## CaRhZn (Imma)
GGA-PBEsol results
frequency of the lowest Γ-point optical mode (negative values denote imaginary frequencies): 102.3 cm^-1
λ: 0.303
electronic mean free path at T = 300 K: 7.241 nm

## rhombohedral InGa2AlSb4 (R3m)
PET-MAD-S 1.6 (machine-learned potential) results
frequency of the lowest Γ-point optical mode (negative values denote imaginary frequencies): 34.32 cm^-1
isotropic average of the lattice thermal conductivity tensor at 300 K: 15.02 W/m-K
lattice contribution to the thermal conductivity normal to the c axis at 300 K: 17.14 W/m-K
average lattice thermal conductivity of the isotopically pure crystal at 300 K: 15.20 W/m-K

## tetragonal Ba2Ag4Sn3Bi (P-4m2)
PET-OMAD-S (machine-learned potential) results
frequency of the lowest Γ-point optical mode (negative values denote imaginary frequencies): 12.58 cm^-1

## orthorhombic YGaAl2N4 (Pmm2), with the lattice vectors of ScGaAl2N4
GGA-PBEsol results
frequency of the lowest Γ-point optical mode (negative values denote imaginary frequencies): 117.7 cm^-1
mean high-frequency relative permittivity: 5.890
static refractive index n(0) averaged over directions: 2.427

## hexagonal AgAlO2 (P63/mmc), uniaxial strain ∥ [1-100]: +2.25%
r²SCAN results
frequency of the lowest Γ-point optical mode (negative values denote imaginary frequencies): 47.53 cm^-1
isotropic average of the lattice thermal conductivity tensor at 300 K: 37.46 W/m-K
lattice contribution to the thermal conductivity normal to the c axis at 300 K: 39.37 W/m-K
phonon thermal conductivity along the c-axis at 300 K: 33.65 W/m-K
average lattice thermal conductivity of the isotopically pure crystal at 300 K: 37.94 W/m-K

## trigonal Hg3Zn5S5Se3 (P3m1)
PET-OMAD-S (machine-learned potential) results
frequency of the lowest Γ-point optical mode (negative values denote imaginary frequencies): 16.61 cm^-1

## rhombohedral BiAlSb2S6 (R3m)
HSE06+D3(BJ) results
frequency of the lowest Γ-point optical mode (negative values denote imaginary frequencies): 23.70 cm^-1

## rhombohedral Hg5S2SeTe2 (R3m)
GGA-PBEsol results
frequency of the lowest Γ-point optical mode (negative values denote imaginary frequencies): 16.02 cm^-1

## rhombohedral LaFe2Al (R-3m)
HSE06 results
remark: doubtful
frequency of the lowest Γ-point optical mode (negative values denote imaginary frequencies): 94.07 cm^-1

## trigonal B2NP (P3m1), biaxial ε∥ = +1%, (10-10) plane
GFN1-xTB (tight binding) results
frequency of the lowest Γ-point optical mode (negative values denote imaginary frequencies): 270.0 cm^-1

## stannite Cu2HgSiTe4
GGA-PBEsol results
frequency of the lowest Γ-point optical mode (negative values denote imaginary frequencies): 35.84 cm^-1
phonon thermal conductivity along the c-axis at 300 K: 2.836 W/m-K

## tetragonal CsCaP (P4/nmm), at 4 GPa
GGA-PBEsol results
frequency of the lowest Γ-point optical mode (negative values denote imaginary frequencies): 59.97 cm^-1
mean high-frequency relative permittivity: 6.398
static refractive index n(0) averaged over directions: 2.530

## tetragonal Sn2Zn3Te5 (I-4m2)
r²SCAN results
frequency of the lowest Γ-point optical mode (negative values denote imaginary frequencies): -38.92 cm^-1

## MoPt2-type VPt2, biaxial ε∥ = -2.25%, (010) plane
GGA-PBEsol results
frequency of the lowest Γ-point optical mode (negative values denote imaginary frequencies): 110.1 cm^-1

## rhombohedral In2Al2As3Sb (R3m), uniaxial strain ∥ [1-100]: +2%
SG4 results
frequency of the lowest Γ-point optical mode (negative values denote imaginary frequencies): 25.24 cm^-1

## TiTa2NbC4 (P4/mmm)
SevenNet-l3i5 (machine-learned potential) results
frequency of the lowest Γ-point optical mode (negative values denote imaginary frequencies): 91.72 cm^-1

## monoclinic Pt2ZrTiS4Se4 (C2/m)
rVV10 results
frequency of the lowest Γ-point optical mode (negative values denote imaginary frequencies): -162.4 cm^-1

## rhombohedral Ba2SbBr (R-3m)
PBEsol+D3(BJ) results
frequency of the lowest Γ-point optical mode (negative values denote imaginary frequencies): 85.13 cm^-1

## Mg2CdHgSe4 (I-4)
GGA-PBEsol results
frequency of the lowest Γ-point optical mode (negative values denote imaginary frequencies): 37.07 cm^-1

## SrIrZn2 (R3m), -4.5% biaxial strain in the (0001) plane
HSE12s results
frequency of the lowest Γ-point optical mode (negative values denote imaginary frequencies): 53.51 cm^-1

## orthorhombic InVO4 (Pnc2)
GGA-PBEsol results
frequency of the lowest Γ-point optical mode (negative values denote imaginary frequencies): 116.7 cm^-1
isotropic average of the lattice thermal conductivity tensor at 300 K: 4.897 W/m-K
average lattice thermal conductivity of the isotopically pure crystal at 300 K: 4.900 W/m-K

## B2Sc3N5 (R3m)
GGA-PBEsol results
frequency of the lowest Γ-point optical mode (negative values denote imaginary frequencies): -135.7 cm^-1
mean high-frequency relative permittivity: 7.599
static refractive index n(0) averaged over directions: 2.757
birefringence Δn (ne − no): -0.105

## cubic TaNi5 (F-43m), +2.4% [111] uniaxial strain, lateral dimensions fixed
EAM (force field) results
frequency of the lowest Γ-point optical mode (negative values denote imaginary frequencies): -33.71 cm^-1

## MgSc2O4 (Cmcm)
r²SCAN results
frequency of the lowest Γ-point optical mode (negative values denote imaginary frequencies): -43.10 cm^-1
mean high-frequency relative permittivity: 4.160
static refractive index n(0) averaged over directions: 2.040

## Li3H3As2 (Pm)
PET-OMat-S (machine-learned potential) results
frequency of the lowest Γ-point optical mode (negative values denote imaginary frequencies): -206.9 cm^-1

## tetragonal KTiF2Cl2 (P4/mmm)
r²SCAN results
frequency of the lowest Γ-point optical mode (negative values denote imaginary frequencies): 84.67 cm^-1

## SnGe2Si13 (P-42m)
SG4 results
frequency of the lowest Γ-point optical mode (negative values denote imaginary frequencies): 72.31 cm^-1

## Nb4InGaC2 (P-6m2)
GGA-PBEsol results
frequency of the lowest Γ-point optical mode (negative values denote imaginary frequencies): 74.46 cm^-1
ρab (phonon-limited, 300 K): 18.50 μΩ cm
phonon-limited electrical resistivity ρc at 300 K: 53.30 μΩ cm
λ: 0.364
electronic mean free path at T = 300 K: 6.253 nm

## orthorhombic Zr3VCN (Imm2)
r²SCAN results
frequency of the lowest Γ-point optical mode (negative values denote imaginary frequencies): 152.1 cm^-1

## orthorhombic SiH3Cl (Pmn21)
PET-MAD-S 1.6+D3(BJ) (machine-learned potential) results
frequency of the lowest Γ-point optical mode (negative values denote imaginary frequencies): 57.74 cm^-1

## trigonal Co2In3 (P-3m1)
HSE06 results
remark: doubtful
frequency of the lowest Γ-point optical mode (negative values denote imaginary frequencies): 82.71 cm^-1

## orthorhombic WPt2Cu (Pmmm)
GGA-PBEsol results
frequency of the lowest Γ-point optical mode (negative values denote imaginary frequencies): 97.87 cm^-1